DFT results

We ran r²SCAN+rVV10 on C20H30F6FeP (C2/m) and found that its spin splitting between the valence band edges is 0.47 eV and its fully spin-polarised energy range at the bottom of the conduction band is 1.34 eV.
We ran HSE06+SOC on CB electrons in LuCuO2 (R-3m) and found that its thermopower S with 1e+18 carriers/cm³ at 600 K is -638 μV K⁻¹, its thermopower S with 1e+19 carriers/cm³ at 600 K is -442 μV K⁻¹, its thermopower S with 1e+20 carriers/cm³ at 600 K is -258 μV K⁻¹ and its thermopower S with 1e+21 carriers/cm³ at 600 K is -108 μV K⁻¹.
When Y3CrO6 (R-3) (T/K = 600) is calculated with r²SCAN+U, the frequency at 50% cumulative lattice thermal conductivity is 67 cm-1 and the frequency at 90% cumulative lattice thermal conductivity is 168 cm-1.
When Hg2TeS (P-4m2) is calculated with r²SCAN+rVV10, the volume is 30 Å^3/atom.